Computed values

crystal & symmetry & theory & result \\
\hline
tetragonal silicon(IV) selenide & I4̄2d & DFT (LDA) & unit cell volume (Z = 4) 291.4 Å³ \\
hcp Ag & P63/mmc & SCC-DFTB (tight binding) & unit cell volume (2 atoms) 38.59 Å³; volume per atom 19.29 Å³ \\
orthorhombic CaRuB₄ & Cmmm & DFT (r2SCAN) & unit cell volume 242.9 Å³; number of atoms in the cell 24 \\
rhombohedral CrVO₃ & R3c & DFT-PBEsol & unit cell volume (hexagonal axes) 280.2 Å³; number of atoms in the cell 30 \\
tetragonal ZrHf₂Al₄ & I4/mmm & SevenNet-0 (machine-learned potential) & unit cell volume (Z = 2) 269.0 Å³ \\
triclinic C₁₇H₁₅NNiO₅S & P1̄ & r2SCAN+rVV10 & unit cell volume (80 atoms) 796.8 Å³ \\
orthorhombic aurous sulfide & Pbcm & r2SCAN+rVV10 & unit cell volume (12 atoms) 278.8 Å³; volume per atom 23.23 Å³ \\
rhombohedral MgIn₂HfO₆ & R3̄ & vdW-DF3-opt2 & unit cell volume (hexagonal axes) 374.5 Å³; number of atoms in the cell 30; volume per atom 12.48 Å³ \\
W2SiC & Pmm2 & DFT-PBEsol & unit cell volume 51.63 Å³; number of atoms in the cell 4; volume per atom 12.91 Å³ \\
BaCaW2S8 & I-4 & r2SCAN+D3(BJ) & unit cell volume 623.9 Å³; number of formula units Z 2 \\
Li2O3 & Pn-3m & PET-OMat-S (machine-learned potential) & unit cell volume (10 atoms) 89.38 Å³ \\
V2GaC & P63/mmc & CHGNet 0.3.0 (machine-learned potential) & unit cell volume (8 atoms) 96.74 Å³ \\
triclinic CuHg₂GaTe₂SeS & P1 & r2SCAN+SOC & unit cell volume 217.1 Å³; number of atoms in the cell 8; volume per atom 27.14 Å³ \\
monoclinic PdPtAg₂O₄ & P2/m & MACE-MPA-0 (machine-learned potential) & unit cell volume 112.9 Å³; number of formula units Z 1 \\
rutile germanium oxide & P4₂/mnm & LAK & unit cell volume (Z = 2) 56.73 Å³; volume per atom 9.455 Å³ \\
cubic InGa₃Sb₄ & P4̄3m & SG4 & unit cell volume 239.3 Å³; number of atoms in the cell 8 \\